Calculated properties

Within r2SCAN+rVV10, Sr2MnAs2 (#72) is found to have a K/μ of 1.84, a P-wave velocity VP of 4.28 km/s, a transverse wave speed cT of 2.40 km/s, a mean sound speed of 2.67 km/s, a Debye temperature of 266 K and a minimum phonon thermal conductivity of 0.56 W/mK.
Within r2SCAN+rVV10, La2GeTe (#59) is found to have a barycentre of the filled part of the Ge 4p band referenced to the Fermi energy of -0.77 eV, an electron occupation of the 5s subshell per tellurium atom of 1.6, a barycentre of the filled part of the Te 5s band referenced to the Fermi energy of -11.29 eV, an electron occupation of the 5p subshell per tellurium atom of 4.5 and a barycentre of the filled part of the Te 5p band referenced to the Fermi energy of -3.03 eV.
Within DFT (r2SCAN), MgPd2 (#139) is found to have a density of states at the Fermi energy of 0.30 per eV per atom.
Within DFT (r2SCAN), LaCuGa2Al4 (#123) is found to have an EFG tensor eigenvalue Vzz for La of 5.60 ×10²¹ V/m², a La-site field-gradient asymmetry parameter of 0.00, an abs(CQ) for La of 27.9 MHz, a highest-frequency La NQR line of 5.98 MHz, an EFG tensor eigenvalue Vzz for Cu of 1.25 ×10²¹ V/m² and a Cu-site field-gradient asymmetry parameter of 0.00.